[r2SCAN+U] NiCrTeO6 (P-31c): E above hull = 78 meV per atom, density of states at the Fermi level = 0.04 per eV per atom, bare Sommerfeld coefficient = 0.81 mJ/(mol K²), density ρ = 5.82 g/cm^3, E_form (SOC) = -1.439 eV per atom
[PBEsol+DMFT] Pt₃Nb (Pm3̄m): Sommerfeld coefficient γ = 17.748 mJ/(mol K²)